r²SCAN+rVV10 predicts that C8H10FeO4 in P-1 has a distance to the convex hull of 115 meV/atom, an energy of cohesion of 4.90 eV atom⁻¹ and a density ρ of 1.82 g/cm3. r2SCAN predicts that tetragonal GaRh₂Nb₂Sb in I-42d has a distance to the convex hull of 3 meV/atom, an energy of cohesion of 5.47 eV atom⁻¹, a density ρ of 8.68 g/cm3 and a SOC-corrected formation energy of -0.614 eV atom⁻¹. r²SCAN+rVV10 gives orthorhombic Ba₂OS in Pnma a distance to the convex hull of 129 meV/atom, an energy of cohesion of 5.10 eV atom⁻¹ and a density ρ of 4.51 g/cm3. r2SCAN gives monoclinic Zn₂Ag₃F₈ in C2/m a distance to the convex hull of 93 meV/atom, an energy of cohesion of 3.20 eV atom⁻¹ and a density ρ of 5.36 g/cm3. r²SCAN+rVV10 predicts that Na3Ce2USe6 in C2/m has a distance to the convex hull of 1 meV/atom, an energy of cohesion of 4.68 eV atom⁻¹, a density ρ of 5.41 g/cm3 and a SOC-corrected formation energy of -1.807 eV atom⁻¹. r²SCAN+rVV10 predicts that Co(CH4N2S)2(SCN)2 in P-1 has a distance to the convex hull of 109 meV/atom, an energy of cohesion of 4.31 eV atom⁻¹ and a density ρ of 2.01 g/cm3. When K2GeTe4 (monoclinic) is measured, the density is 4.23 g/cm³ (directly measured). r²SCAN+rVV10 gives K2GeTe4 in P21/c a distance to the convex hull of 5 meV/atom, an energy of cohesion of 2.93 eV atom⁻¹, a density ρ of 4.28 g/cm3 and a SOC-corrected formation energy of -0.652 eV atom⁻¹. r2SCAN gives monoclinic CsSb₂O₈P in C2/m a distance to the convex hull of 0.0 meV/atom, an energy of cohesion of 4.59 eV atom⁻¹, a density ρ of 4.56 g/cm3 and a SOC-corrected formation energy of -1.923 eV atom⁻¹.